With r²SCAN+U, we obtain for 2H-BaNiO3 (P63/mmc) a size of the Ni NMR quadrupolar coupling CQ of 5.84 MHz, a highest Ni NQR frequency of 2.92 MHz, a Vzz(O) of -13.4 ×10²¹ V/m², an electric field gradient asymmetry η at the oxygen nucleus of 0.06, a size of the O NMR quadrupolar coupling CQ of 8.30 MHz and a highest O NQR frequency of 2.49 MHz.
With r²SCAN+U, we obtain for tetragonal BaLaNiO4 (No. 107) a size of the La NMR quadrupolar coupling CQ of 44.8 MHz, a highest La NQR frequency of 9.60 MHz, a Vzz(Ni) of 0.69 ×10²¹ V/m², an electric field gradient asymmetry η at the nickel nucleus of 0.00, a size of the Ni NMR quadrupolar coupling CQ of 2.71 MHz and a highest Ni NQR frequency of 1.35 MHz.